DFT results

K3Na2RhF9 (C2/m) / r2SCAN / energy above hull: 39 meV/atom / cohesive energy: 3.82 eV/atom / density: 3.17 g/cm³